Simulation summary

| crystal | space group | functional | result |
|---|---|---|---|
| K₂Cu(C₂O₄)₂·4H₂O | P2₁/c | r2SCAN+U+rVV10 | net magnetisation per formula unit 1.00 Bohr magnetons |
| HgCdAs₄O₁₂ | C2/m | r2SCAN+rVV10 | net moment per formula unit 0.00 μB |
| Cs₂NiBi₂ | Cmcm | r2SCAN+rVV10 | magnetic moment per formula unit 0.00 μB |
| La₂NiGaSn₅ | Amm2 | r2SCAN | magnetic moment 0.00 μB per formula unit |